| Crystal | Symmetry | Case | Method | Remark | Result |
|---|---|---|---|---|---|
| trilayer nickelate La4Ni3O8 | - | - | r2SCAN+U | - | oxygen 2p occupation number per atom 4.9; band center ε_2p − E_VBM of occupied O states -3.18 eV |
| C8H12Cl2N4Zn | P-1 | - | r2SCAN+rVV10 | - | mean Bader charge on zinc atoms 1.22 e; mean Bader charge on carbon atoms 0.45 e; mean Bader charge on nitrogen atoms -1.26 e; mean Bader charge on hydrogen atoms 0.14 e; mean Bader charge on chlorine atoms -0.71 e |
| La2MgZnS5 | Cmc2_1, No. 36 | T = 300 K | r²SCAN | - | phonon frequency below which 50% of the heat is carried for a grain size of 100 nm 56 cm⁻¹; phonon frequency below which 90% of the heat is carried for a grain size of 100 nm 138 cm⁻¹ |
| monoclinic As2Te3(201)/tetragonal InGaSb2(001) [zincblende (100)] | - | - | r2SCAN+rVV10 with HSE06 band edges | - | valence band offset ΔE_v (positive if lower in the substrate) -0.750 eV; conduction band offset ΔE_c (positive if lower in the substrate) -0.198 eV |
| ScCoPtGa | F-43m, No. 216 | - | r²SCAN | - | unscreened intraband plasma energy 4.15 eV; lowest plasmon frequency 14.59 eV; α_s (opaque sample) 48 %; visible light transmittance of a 10 nm film 26 %; average interband dielectric loss factor ε″ over the 800–2500 nm band 18 |
| Sr2ZnPbS4 | P2/m, No. 10 | - | r²SCAN | - | m_h* (harmonic average over directions) 0.672 m_0 |
| Tl2HgGeTe4 | I-42m, No. 121 | - | r2SCAN+rVV10 and r2SCAN | - | second-order elastic constant C11 38.3 GPa; second-order elastic constant C12 21.5 GPa; second-order elastic constant C13 18.0 GPa; second-order elastic constant C33 58.7 GPa; second-order elastic constant C44 13.2 GPa; second-order elastic constant C66 13.9 GPa |
| Nb2V3Mo3 | Immm, No. 71 | - | r²SCAN | - | Drude plasma frequency 6.37 eV; rms Fermi velocity ⟨v_F²⟩^(1/2) 5.21 ×10⁵ m/s; bulk resistivity × electron mean free path 6.83 ×10⁻¹⁶ Ω m²; smallest principal plasma frequency 5.14 eV; max. plasma freq. 7.32 eV; ρλ product along the best axis 5.41 ×10⁻¹⁶ Ω m² |
| CsBaB3O6 | P321, No. 150 | - | r²SCAN | - | second-order elastic constant C11 95.1 GPa; second-order elastic constant C12 42.3 GPa; second-order elastic constant C13 16.9 GPa; second-order elastic constant C33 48.7 GPa; second-order elastic constant C44 7.1 GPa; second-order elastic constant C14 -1.0 GPa |
| Sc2Pt2Se7 | Fd-3m, No. 227 | - | r²SCAN | - | D_calc 6.998 g/cc; average nearest-neighbor distance 2.558 Å; cell parameter a 12.52 Å; avg. distance from Pt to its 6 NNs 2.500 Å |
| beta-CuSCN | P6_3mc, No. 186 | fluorine incorporated on the sulfur sublattice (F_S) | r2SCAN with HSE06 band edges | further charges may be stable | ε(0/−) − E_v 1.22 eV; E_c − ε(0/−) 1.98 eV |
| La3YS6 | P3m1, No. 156 | biaxially strained by -1.5% in the (11-20) plane | PBEsol | - | ε(0) 19.3 |